Calculated properties

Formula & Space group & System & Functional & Result \\
\hline
Na3Au(S2O3)2·2H2O & P21/c & - & DFT (r2SCAN) & electron density of states mass 6.3 m_e; effective density of conduction states at 300 K 4e+20 per cm³; distance to the next conduction band 0.00 eV; hole density of states mass 17 m_e; effective density of valence states at 300 K 1.8e+21 per cm³; distance to the next valence band 0.00 eV \\
potassium sodium hydride (K2Na3H5) & C2/m & - & DFT (r2SCAN) & electrons per atom (filled shells, K 3p) 6.0; band centre from the valence band top (filled shells, K 3p) -13.09 eV; electrons per atom (filled shells, H 1s) 1.6; band centre from the valence band top (filled shells, H 1s) -0.82 eV \\
lithium titanium oxide (Li5Ti8O16) & P1 & start: PBEsol & G0W0 from PBEsol & quasiparticle weight Z at the Fermi level by G0W0 from PBEsol 0.555; narrowing of the bands at the Fermi level by G0W0 from PBEsol -3 %; occupied bandwidth by G0W0 from PBEsol 0.94 eV \\
HfW3 intermetallic & P4/mmm & - & DFT-PBEsol & formation energy 0.1 eV/atom \\